Simulation summary

When CsCaBN2 (I-4m2, no. 119) is calculated with DFT-r2SCAN, the unit cell volume (Z = 2) is 248.6 Å³. When CsKCdO2 (C2/m, no. 12) is calculated with DFT-PBEsol, the unit cell volume (20 atoms) is 429.1 Å³. We ran r2SCAN+rVV10 on Sr2C6(CO3)Cl2 (Amm2, no. 38) and found that its unit cell volume (Z = 2) is 443.5 Å³. We ran r2SCAN+rVV10 on Fr2ZnS2 (Ibam, no. 72) and found that its unit cell volume (20 atoms) is 657.2 Å³.